Computed values

The 99Ru Mössbauer spectrum of ScFeRuP2 [I-4m2] was studied in r²SCAN, where its Ru isomer shift relative to Ru metal equals -0.27 mm/s, its quadrupolar coupling constant at the Ru nucleus equals 0.13 mm/s, its Vzz(Ru) equals 1.68 ×10²¹ V/m² and its electric field gradient asymmetry η at the ruthenium nucleus equals 0.00.
Within r²SCAN, Y2ZnSi [#123] (remark: without LO-TO splitting) is found to have a highest optical phonon frequency at Γ of 253 cm-1.
Within r²SCAN, Sr3Ag2Ga9(031) [#71] is found to have a surface formation energy of 0.8 J m-2.
RhVSe4 [#8] was studied in r²SCAN+rVV10, where its computed Eg equals 0.0 eV.
A substitutional Fe impurity at the Al site in mullite-type Bi2Al4O9 (4e (0, 0, 0.26), under optimal growth conditions for forming this defect) was studied in r²SCAN with HSE06 band edges, where its defect formation energy at the valence band maximum (q = -1) equals 4.05 eV.
The H interstitial in GeSiSe3 [#12] was studied in r²SCAN+rVV10 with HSE06 band edges, where its zero-phonon transition energy for electron capture by the q = 0 defect equals 0.96 eV and its dFC (electron capture, initial charge state 0) equals 0.71 eV.
CsLi2(NH2)3 [#63] was studied in r²SCAN+rVV10, where its dNN(N–H) equals 1.02 Å, its dNN(Li–N) equals 2.05 Å and its dNN(Cs–N) equals 3.20 Å.
Within r²SCAN, EuRhIn2 [#63] is found to have a Vzz(In) of 7.53 ×10²¹ V/m², an electric field gradient asymmetry η at the indium nucleus of 0.33, a magnitude of the In quadrupole coupling constant of 141 MHz and a highest pure quadrupole resonance frequency of indium of 23.2 MHz.
BeAl2O4 [Pnma] was studied in r²SCAN, where its density ρ equals 3.71 g/cm^3, its decomposition energy ΔEd (compound minus competing phases) equals -16 meV/atom and its cohesive energy equals 6.42 eV/atom. As measured, it has a density of 3.6997 g/cm³ (chrysoberyl, orthorhombic, X-ray).
Within r²SCANh, PbTiMoO6 [P3] is found to have a V/N of 14 Å^3/atom.
CsInW2O8 [#164] was studied in r²SCAN, where its softest optical mode frequency at q = 0 (negative if unstable) equals -35.81 cm-1, its average ε∞ equals 2.696, its long-wavelength refractive index n∞ averaged over polarisation directions equals 1.642 and its refractive index difference ne − no equals -0.035.
Zr3Se(110) [#86] (Zr termination above Zr and ZrSe) was studied in r²SCAN, where its surface formation energy equals 1.4 J m-2.